{"formula": "La₂Co₄AlGe₃", "sg": "P-4m2, no. 115", "xc": "r²SCAN", "calculated density [g/cm³]": 7.29}
{"formula": "CaPdSn₂", "sg": "Cmcm, no. 63", "xc": "r²SCAN", "calculated density [g/cm³]": 6.86, "energy relative to the most stable decomposition products [meV atom⁻¹]": -10, "cohesive energy [eV per atom]": 3.86, "DOS(EF) [per eV per atom]": 0.31}
{"formula": "InN", "sg": "R3m, no. 160", "xc": "r²SCAN", "calculated density [g/cm³]": 6.85, "energy relative to the most stable decomposition products [meV atom⁻¹]": 8, "cohesive energy [eV per atom]": 3.69, "DOS(EF) [per eV per atom]": 0.00, "expt.": "InN (P63mc): cohesive energy 3.86 eV per atom (heats of formation); InN (hexagonal, P63mc): density 6.88 g/cm³ (298 K)"}
{"formula": "Sc2Mn5", "sg": "P1", "xc": "r²SCAN", "calculated density [g/cm³]": 5.11, "energy relative to the most stable decomposition products [meV atom⁻¹]": 20, "cohesive energy [eV per atom]": 3.56, "DOS(EF) [per eV per atom]": 0.77}
{"formula": "α-SnS", "sg": "Pnma, no. 62", "case": "spin-unpolarized", "xc": "r²SCAN+rVV10", "calculated density [g/cm³]": 5.10, "cohesive energy [eV per atom]": 3.79, "expt.": "SnS (Pnma): cohesive energy 682 kJ/mol (heats of formation); SnS (herzenbergite, Pnma): density 5.197 g/cm³ (calculated from X-ray cell)"}
{"formula": "K₂SnO₂", "sg": "P-1, no. 2", "xc": "r²SCAN", "calculated density [g/cm³]": 3.49, "energy relative to the most stable decomposition products [meV atom⁻¹]": -9, "cohesive energy [eV per atom]": 3.67}
{"formula": "amorphous Hf51Al26Ti23 oxide", "xc": "r²SCAN+rVV10", "remark": "a learned potential made the glass", "mass density (ρ) [g/cm³]": 6.79}
{"formula": "amorphous Ta54Zr46 oxide", "xc": "r²SCAN+rVV10", "remark": "a learned potential made the glass", "mass density (ρ) [g/cm³]": 6.992, "elastic modulus (E) [GPa]": 116.791, "average coordination number of the cations": 6.166, "avg. bond length [angstrom]": 2.052, "formation energy per atom [eV per atom]": -3.300}
{"formula": "V₁₅Mn", "sg": "Cmmm, no. 65", "xc": "r²SCAN", "calculated density [g/cm³]": 6.46}
{"formula": "CdBeS₂", "sg": "I-42d, no. 122", "xc": "r²SCAN+rVV10", "calculated density [g/cm³]": 4.09, "energy relative to the most stable decomposition products [meV atom⁻¹]": 29, "cohesive energy [eV per atom]": 3.82}
{"formula": "RhTe₂", "sg": "Pnma, no. 62", "case": "spin-unpolarized", "xc": "r²SCAN+rVV10", "calculated density [g/cm³]": 8.20, "cohesive energy [eV per atom]": 4.08, "DOS(EF) [per eV per atom]": 0.423, "expt.": "RhTe2 (pyrite, Pa-3): density 8.84 g/cm³ (polycrystal)"}
{"formula": "TiCo₆Al", "sg": "P4/mmm, no. 123", "xc": "r²SCAN", "calculated density [g/cm³]": 7.73}
{"formula": "Ni₉Sn", "sg": "P4/mmm, no. 123", "xc": "r²SCAN", "calculated density [g/cm³]": 9.46, "energy relative to the most stable decomposition products [meV atom⁻¹]": 32, "cohesive energy [eV per atom]": 4.54, "DOS(EF) [per eV per atom]": 1.06}
{"formula": "MgAl₂Se₂S₂", "sg": "P-4, no. 81", "case": "2/2 superlattice", "xc": "HSE06", "calculated density [g/cm³]": 2.996, "average nearest-neighbour interatomic distance [angstrom]": 2.343, "cell length a [angstrom]": 5.656, "lattice parameter c [angstrom]": 10.41, "Se–neighbour distance averaged over the 3 closest atoms [angstrom]": 2.450, "S–neighbour distance averaged over the 3 closest atoms [angstrom]": 2.334}
{"formula": "chalcopyrite BeGeN₂", "xc": "r²SCAN", "calculated density [g/cm³]": 4.93, "energy relative to the most stable decomposition products [meV atom⁻¹]": 6, "cohesive energy [eV per atom]": 5.05}
{"formula": "Ca₃Zn₃Ga₂", "sg": "Cmcm, no. 63", "xc": "r²SCAN", "calculated density [g/cm³]": 4.28, "energy relative to the most stable decomposition products [meV atom⁻¹]": 25, "cohesive energy [eV per atom]": 2.46, "DOS(EF) [per eV per atom]": 0.51}
{"formula": "Y₄Te₃", "sg": "Cmmm, no. 65", "xc": "r²SCAN", "calculated density [g/cm³]": 5.63, "energy relative to the most stable decomposition products [meV atom⁻¹]": 114, "cohesive energy [eV per atom]": 4.55, "DOS(EF) [per eV per atom]": 0.64}
{"formula": "CdGa₂ZrO₆", "sg": "C2/c, no. 15", "xc": "r²SCAN", "calculated density [g/cm³]": 6.34, "cohesive energy [eV per atom]": 5.31}
{"formula": "In3GaP3Sb", "sg": "R3m", "xc": "r²SCAN", "calculated density [g/cm³]": 4.929, "average nearest-neighbour interatomic distance [angstrom]": 2.518, "cell length a [angstrom]": 4.218, "lattice parameter c [angstrom]": 41.25, "⟨d⟩ from the P site to its 4 NNs [angstrom]": 2.554}
{"formula": "FeTi₂S₄", "sg": "Fd-3m, no. 227", "xc": "PBEsol", "remark": "not the ground state", "calculated density [g/cm³]": 3.855, "cell length a [angstrom]": 9.879, "⟨d⟩ from the Ti site to its 6 NNs [angstrom]": 2.438, "expt.": "FeTi2S4 (heideite, C2/m): density 3.95 g/cm³"}
{"formula": "AlReO4", "sg": "I-4m2", "xc": "r²SCAN", "calculated density [g/cm³]": 6.92, "energy relative to the most stable decomposition products [meV atom⁻¹]": 190, "cohesive energy [eV per atom]": 5.94, "DOS(EF) [per eV per atom]": 0.14}
{"formula": "CaLu₂O₄", "sg": "Pnma, no. 62", "xc": "r²SCAN", "calculated density [g/cm³]": 8.20, "energy relative to the most stable decomposition products [meV atom⁻¹]": 32, "cohesive energy [eV per atom]": 6.80, "expt.": "density 8.09 g/cm³ (CaFe2O4 type, single crystal, X-ray diffraction)"}
{"formula": "non-crystalline silicon aluminum oxynitride (Si₀.₈₈Al₀.₁₂O₀.₄₄₇N₀.₉₉₅)", "xc": "r²SCAN+rVV10", "remark": "a learned potential made the glass", "mass density (ρ) [g/cm³]": 2.957, "elastic modulus (E) [GPa]": 211.362, "average coordination number of the cations": 4.053, "avg. bond length [angstrom]": 1.730, "formation energy per atom [eV per atom]": -1.613}
{"formula": "Pb₃O₂", "sg": "Pbcm, no. 57", "xc": "r²SCAN+rVV10", "calculated density [g/cm³]": 10.09, "energy relative to the most stable decomposition products [meV atom⁻¹]": 18, "cohesive energy [eV per atom]": 4.00, "DOS(EF) [per eV per atom]": 0.10}